First-principles data

When an Y vacancy in Y2Te3 in R-3m (defect formation energy minimized over growth conditions) is calculated with r²SCAN+rVV10 with HSE06 band edges (remark: further charges may be stable), the ΔEf(q = -3) with the Fermi energy at the VBM is 4.52 eV.
When Ba at the Sr position in Sr2Sn in Pnma (4c site (0.02, 0.25, 0.18), most favorable growth conditions for this defect) is calculated with r²SCAN with HSE06 band edges, the ΔEf(q = 0) with the Fermi energy at the VBM is 0.10 eV.
We ran r²SCAN+rVV10 with HSE06 band edges on a native vanadium interstitial in α-V2O5 in Pmmn (defect formation energy minimized over growth conditions) and found that its ΔEf(q = +5) with the Fermi energy at the VBM is -7.97 eV, its ΔEf(q = +4) with the Fermi energy at the VBM is -6.49 eV and its ΔEf(q = +3) with the Fermi energy at the VBM is -5.16 eV.
When In on Cd's site in Mg2CdS3 in Fdd2 (in the growth that favours it most) is calculated with r²SCAN with HSE06 band edges (remark: further charges may be stable), the ΔEf(q = +1) with the Fermi energy at the VBM is -2.14 eV and the ΔEf(q = -1) with the Fermi energy at the VBM is 4.50 eV.
When Cr at the Sn position in olivine-type Mg2SnS4 (defect formation energy minimized over growth conditions) is calculated with r²SCAN with HSE06 band edges, the ΔEf(q = +2) with the Fermi energy at the VBM is 0.10 eV, the ΔEf(q = +1) with the Fermi energy at the VBM is 0.59 eV, the ΔEf(q = 0) with the Fermi energy at the VBM is 1.28 eV, the ΔEf(q = -1) with the Fermi energy at the VBM is 3.29 eV, the ΔEf(q = -2) with the Fermi energy at the VBM is 6.42 eV and the ΔEf(q = -3) with the Fermi energy at the VBM is 9.67 eV.
We ran r²SCAN+rVV10 with HSE06 band edges on F on S's site in ZrS3 in P21/m (site 2e at 0.74 0.25 0.45, in the growth that favours it most) (remark: further charges may be stable) and found that its ΔEf(q = +1) with the Fermi energy at the VBM is 0.10 eV and its ΔEf(q = 0) with the Fermi energy at the VBM is 1.97 eV.
When Dy at the Na position in Na2HfSi2O7 in P-1 (Wyckoff position 2i (0.26, 0.15, 0.51), at the chemical potential limit that most favours the defect) is calculated with r²SCAN with HSE06 band edges, the ΔEf(q = +2) with the Fermi energy at the VBM is -7.38 eV and the ΔEf(q = 0) with the Fermi energy at the VBM is 3.69 eV.
We ran r²SCAN with HSE06 band edges on a native Si interstitial in Na2BeSiO4 in P21/c (defect formation energy minimized over growth conditions) and found that its ΔEf(q = +3) with the Fermi energy at the VBM is -4.12 eV, its ΔEf(q = +2) with the Fermi energy at the VBM is -2.37 eV, its ΔEf(q = +1) with the Fermi energy at the VBM is 2.56 eV, its ΔEf(q = 0) with the Fermi energy at the VBM is 6.12 eV and its ΔEf(q = -1) with the Fermi energy at the VBM is 11.15 eV.
We ran r²SCAN with HSE06 band edges on Li at the Cd position in Cu2CdSiSeS3 in Cm (defect formation energy minimized over growth conditions) and found that its ΔEf(q = 0) with the Fermi energy at the VBM is 0.82 eV and its ΔEf(q = -1) with the Fermi energy at the VBM is 0.94 eV.
We ran r²SCAN+rVV10 with HSE06 band edges on an Ag-on-Ca antisite defect in CaAcAgTe3 in P21/m (defect formation energy minimized over growth conditions) (remark: further charges may be stable) and found that its ΔEf(q = 0) with the Fermi energy at the VBM is 1.05 eV and its ΔEf(q = -1) with the Fermi energy at the VBM is 1.35 eV.
We ran r²SCAN+rVV10 with HSE06 band edges on C vacancy in C16H8F4N2S2 in P21/c (site 4e at 0.02 0.03 0.34, in equilibrium with the phases into which the crystal would decompose) and found that its ΔEf(q = 0) with the Fermi energy at the VBM is 0.54 eV.
When F at the O position in Mg2Ti3O8 in P63mc (6c site (0.16, 0.84, 0.27), most favorable growth conditions for this defect) is calculated with r²SCAN with HSE06 band edges (remark: further charges may be stable), the ΔEf(q = +1) with the Fermi energy at the VBM is -3.56 eV and the ΔEf(q = 0) with the Fermi energy at the VBM is 0.00 eV.
When an Al vacancy in Ag2GaAlS4 in I-4 (defect formation energy minimized over growth conditions) is calculated with r²SCAN with HSE06 band edges, the ΔEf(q = +1) with the Fermi energy at the VBM is 1.59 eV.
We ran r²SCAN with HSE06 band edges on Li at the Sr position in Sr(OH)2 in Pnma (defect formation energy minimized over growth conditions) (remark: further charges may be stable) and found that its ΔEf(q = 0) with the Fermi energy at the VBM is 1.93 eV and its ΔEf(q = -1) with the Fermi energy at the VBM is 3.75 eV.
We ran r²SCAN+rVV10 with HSE06 band edges on Zr at the Hf position in 1T-HfS2 (defect formation energy minimized over growth conditions) and found that its ΔEf(q = 0) with the Fermi energy at the VBM is 0.04 eV.
When a Ge vacancy in MgGeN2 in I-42d (reservoirs: phases into which the host would decompose) is calculated with r²SCAN with HSE06 band edges, the ΔEf(q = +4) with the Fermi energy at the VBM is 3.06 eV, the ΔEf(q = +3) with the Fermi energy at the VBM is 3.41 eV, the ΔEf(q = +2) with the Fermi energy at the VBM is 4.18 eV, the ΔEf(q = +1) with the Fermi energy at the VBM is 5.58 eV, the ΔEf(q = 0) with the Fermi energy at the VBM is 7.82 eV and the ΔEf(q = -1) with the Fermi energy at the VBM is 10.43 eV.